According to r²SCAN+rVV10, Immm Nb3B4(001) on Pnma Ni2Ge(100) has a work of interfacial separation of 3.93 J/m², a minimum distance across the interface d_min of 2.14 Å and a work function difference (Nb3B4 minus Ni2Ge) of -0.94 eV.
At the r²SCAN+rVV10 level, Mo5Si3 (100) (I4/mcm)/W (100) (Pm-3n) shows a work of interfacial separation of 5.75 J/m², a minimum distance across the interface d_min of 2.52 Å and a work function difference (Mo5Si3 minus W) of -0.781 eV.
At the r²SCAN+rVV10 level, Tb (0001) (P6_3/mmc)/TaS2 (0001) (P6_3/mmc) shows a work of interfacial separation of 3.24 J/m², a minimum distance across the interface d_min of 2.67 Å and a work function difference (Tb minus TaS2) of -2.81 eV.
At the r²SCAN+rVV10 level, R-3 NaBiO3(0001) on P42/mnm SnO2(101) shows a work of interfacial separation of 0.498 J/m², a minimum distance across the interface d_min of 2.26 Å and an interfacial dipole of -1.16 eV.
According to r²SCAN+rVV10, MnIr (112) (P4/mmm)/HgCdTe2 (112) (P-4m2) [zincblende (110)] (remark: this method failed a lab check: work of separation) has a work of interfacial separation of 1.92 J/m².
According to r²SCAN+rVV10, Pt3Te4 (0001) (R-3m)/Ni (100) (Fm-3m), fit 2 has a work of interfacial separation of 2.11 J/m², a minimum distance across the interface d_min of 2.36 Å and a work function difference (Pt3Te4 minus Ni) of -0.253 eV.
According to r²SCAN+rVV10, the Cu (001)/NaCl (001) interface (remark: this method failed a lab check: a work of adhesion's change between two substrates) has a work of separation (WoS) of 0.410 J/m², an adhesion work (no more than twice the surface energy of the metal) of 0.406 J/m² and a contact angle of 143 deg.
At the r²SCAN+rVV10 level, P-3m1 CaI2(0001) on P21/c Ba2Bi2O5(10-1) shows a work of interfacial separation of 0.217 J/m², a minimum distance across the interface d_min of 3.32 Å and an interfacial dipole of 0.0107 eV.
At the r²SCAN+rVV10 level, KTaO3 (110) (Pm-3m)/Si3N4 (10-10) (P6_3/m) shows a work of interfacial separation of 1.45 J/m², a minimum distance across the interface d_min of 1.66 Å and an interfacial dipole of -1.67 eV.
At the r²SCAN+rVV10 level, I4/mmm CaO2(001) on Fm-3m CaSe(100), fit 2 shows a work of interfacial separation of 0.460 J/m², a minimum distance across the interface d_min of 2.44 Å and an interfacial dipole of -0.290 eV.
At the r²SCAN+rVV10 level, AlGaAs2 (100) (P-4m2) [zincblende (110)]/BaTiO3 (010) (Amm2) shows a work of interfacial separation of 1.65 J/m², a minimum distance across the interface d_min of 1.81 Å and an interfacial dipole of 1.82 eV.
At the r²SCAN+rVV10 level, Mg (0001) (P6_3/mmc)/MoN (10-11) (P6_3mc), fit 2 shows a work of interfacial separation of 2.38 J/m², a minimum distance across the interface d_min of 2.08 Å and a work function difference (Mg minus MoN) of -0.00611 eV.
According to r²SCAN+rVV10, the Ba (110)/SrHfO3 (001) interface (remark: this method failed a lab check: a work of adhesion's change between two substrates) has a work of separation (WoS) of 0.88 J/m², an adhesion work (no more than twice the surface energy of the metal) of 0.80 J/m² and a contact angle of 0 deg.
At the r²SCAN+rVV10 level, Co2FeSi (110) (Fm-3m)/HgF2 (110) (Fm-3m) (remark: this method failed a lab check: work of separation) shows a work of interfacial separation of 2.25 J/m².
At the r²SCAN+rVV10 level, V2O5 (001) (P2_1/m)/TbAsO4 (100) (I4_1/amd) shows a work of interfacial separation of 0.49 J/m², a minimum distance across the interface d_min of 2.50 Å and an interfacial dipole of -0.63 eV.
According to r²SCAN+rVV10, the Os (0001)/Sn-terminated SrSnO3 (010) interface (remark: this method failed a lab check: a work of adhesion's change between two substrates) has a work of separation (WoS) of 2.29 J/m², an adhesion work (no more than twice the surface energy of the metal) of 2.29 J/m² and a contact angle of 112 deg.
At the r²SCAN+rVV10 level, Fm-3m CeO2(111) on P63/m Si3N4(0001) shows a work of interfacial separation of 3.02 J/m², a minimum distance across the interface d_min of 1.66 Å and an interfacial dipole of -1.53 eV.
At the r²SCAN+rVV10 level, Ti3SiC2 (0001) (P6_3/mmc)/SiTe2 (0001) (P-3m1) shows a work of interfacial separation of 3.29 J/m², a minimum distance across the interface d_min of 2.58 Å and a work function difference (Ti3SiC2 minus SiTe2) of -0.34 eV.
According to r²SCAN+rVV10, bilayer ScOI has an interlayer separation energy of 0.221 J/m², a shear stiffness of 7.6 GPa/nm and a van der Waals gap (nucleus to nucleus) of 3.227 Å.
According to r²SCAN+rVV10, Bi2TeO6 (010) (Cmce)/Cu2WS4 (001) (I-42m) has a work of interfacial separation of 0.336 J/m², a minimum distance across the interface d_min of 3.01 Å and an interfacial dipole of 0.766 eV.
At the r²SCAN+rVV10 level, V2O5 (001) (P2_1/m)/Ge4As2Te7 (0001) (R-3m) shows a work of interfacial separation of 0.41 J/m², a minimum distance across the interface d_min of 2.90 Å and an interfacial dipole of 2.65 eV.
According to r²SCAN+rVV10, P4/mmm TlAlF4(001) on Pm-3m LaAlO3(100) has a work of interfacial separation of 1.31 J/m², a minimum distance across the interface d_min of 2.33 Å and an interfacial dipole of 0.866 eV.
At the r²SCAN+rVV10 level, SiTe2 (01-11) (P-3m1)/Sb2S3 (100) (Pnma) (remark: this method failed a lab check: work of separation) shows a work of interfacial separation of 0.167 J/m².
According to r²SCAN+rVV10, GaAs (111)B (F-43m)/La2O3 (0001) (P-3m1) has a work of interfacial separation of 0.94 J/m², a minimum distance across the interface d_min of 1.82 Å and an interfacial dipole of 1.00 eV.